DFT results

| Formula | Symmetry | Method | Volume of the unit cell (Z = 4) [Å³] | Volume per atom [Å³] |
|---|---|---|---|---|
| monoclinic ScInO₃ | C2/m | CHGNet 0.3.0+D3(BJ) (machine-learned potential) | 255.9 | 12.80 |